DFT results

crystal; symmetry; system; method; result
neodymium ruthenium silicide NdRuSi2; P2_1/m; -; r²SCAN; room-temperature resistivity 35 μΩ·cm
ordered Ba0.5Ca2.5Ag; Immm; -; r²SCAN; bulk modulus 21 GPa
CuAlGeSe4; I-4; at a temperature of 600 K; r²SCAN; "wavenumber below which modes carry 50% of the heat in a polycrystal with 100 nm grains 45 1/cm; wavenumber below which modes carry 90% of the heat in a polycrystal with 100 nm grains 72 1/cm"
MnH2Cl6; C2/c; -; r2SCAN+U+rVV10; saturation magnetization 0.18 T